{"formula": "Ga2IrO5", "sg": "C2/c, No. 15", "xc": "r²SCAN", "unit cell volume [Å³]": 319.0, "number of formula units Z": 4}
{"formula": "ScYO3", "sg": "P3m1, No. 156", "xc": "GGA-PBE", "unit cell volume [Å³]": 62.99, "number of atoms in the cell": 5, "volume per atom [Å³]": 12.60}